Crystal & Space group & Method & Result \\
\hline
cubic NbV4Co & F-43m, #216 & DFT-r2SCAN & unit cell volume (Z = 4) 337.5 Å³; volume per atom 14.06 Å³ \\
orthorhombic ordered Ge0.5Si0.5O2 & Cmmm, #65 & DFT-PBE & unit cell volume 106.4 Å³; number of atoms in the cell 12 \\
tetragonal Ba2CaLaSb2 & P-4m2, #115 & DFT-PBEsol & unit cell volume 218.9 Å³; number of atoms in the cell 6 \\
In2ScAlO6 & C2/m & DFT-PBEsol & unit cell volume 219.9 Å³; number of atoms in the cell 20 \\